First-principles data

Li2SnF6 [P-31m] / SevenNet-0 (machine-learned potential) / elastic constant C44 40.04 GPa / Poisson's ratio (Hill average) 0.252 / longitudinal speed of sound in a polycrystal 5.023 km/s / transverse speed of sound in a polycrystal 2.892 km/s / elastic Debye temperature 425.4 K
InB3O6 [Ibam] / hybrid DFT (HSE06) / calculated band gap 4.28 eV
Ge/a-Si₀.₆Sc₀.₄O₁.₈ interface / r2SCAN with hybrid band edges (remark: a learned potential made the glass; this method failed its lab check) / electron barrier 3.606 eV / hole barrier 3.629 eV
Fe-Pt-Pd compound Fe₇Pt₂Pd₅ [P4/mmm, no. 123], on the lattice of Fe7Pt2Ni5 / DFT (r2SCAN) / magnetic moment 1.65 μB per atom
MgSn(AsO4)2 [C2/m] / r2SCAN with spin–orbit coupling / valence spin splitting 0.00 meV / valence spin splitting coefficient α 0.00 eV Å / conduction spin splitting 0.00 meV / conduction spin splitting coefficient α 0.00 eV Å
Zr₃Si₂ contact to Si (001), with segregated Te / DFT (r2SCAN) / interface energy 0.90 J/m²
B20 NiSi [P2₁3, no. 198], at 600 K / DFT (r2SCAN) / cubic forces at classical thermal displacements percent of harmonic 29 / four phonon percent of heat carrying phonons scattering 11 / tunnelling percent of conductivity 18
Ba5CrN5 [C2/m], As substituting for N (site 1 of 3), 1 in 20 / PET-OMat-S (machine-learned potential) / substitution energy -0.41 eV